Q: What does SevenNet-l3i5 (machine-learned potential) give for CoTl₃ in P4₂/mnm, #136?
A: The conventional cell volume is 392.4 Å³ and the number of formula units Z is 4.

Task: estimate the DFT-PBEsol result for In4GaN5 in I-4.
Answer: conventional cell volume (20 atoms) 291.5 Å³

Q: What does r²SCAN+rVV10 give for PbBi₂Te₂Se₂ in R3̄m, #166?
A: The conventional cell volume (hexagonal axes) is 669.3 Å³ and the number of atoms in the cell is 21.

Q: What does DFT-PBE give for NbMo₅ in P2/m, #10?
A: The conventional cell volume (Z = 1) is 96.74 Å³ and the volume per atom is 16.12 Å³.

Q: What does BEEF-vdW give for Bi₃Sb₂S₂ in C2/m, #12?
A: The conventional cell volume is 450.1 Å³ and the number of atoms in the cell is 14.

Q: What does DFT-PBEsol give for NaScF4 in P-6?
A: The conventional cell volume is 189.9 Å³, the number of atoms in the cell is 18 and the volume per atom is 10.55 Å³.

Task: estimate the DFT (r2SCAN) result for Hf2Zr2Os2PdPtSb4 in R3m.
Answer: conventional cell volume (hexagonal axes) 765.4 Å³ and number of formula units Z 3

Task: estimate the PET-OMat-S (machine-learned potential) result for Fe2Pd3 in I4/mmm.
Answer: conventional cell volume (Z = 2) 144.6 Å³ and volume per atom 14.46 Å³

Task: estimate the SevenNet-0 (machine-learned potential) result for CuHg2GaTeS3 in Cm.
Answer: conventional cell volume 401.6 Å³, number of formula units Z 2 and volume per atom 25.10 Å³

Task: estimate the DFT-PBEsol result for SnGe₅Si₂ in I4̄, #82.
Answer: conventional cell volume (16 atoms) 374.0 Å³

Q: What does PBE+D3(BJ) give for BiSbSe₂Te in C2/m, #12?
A: The conventional cell volume is 579.2 Å³ and the number of formula units Z is 4.

Task: estimate the vdW-DF3-opt2 result for WSTe in P-6m2.
Answer: conventional cell volume (6 atoms) 128.6 Å³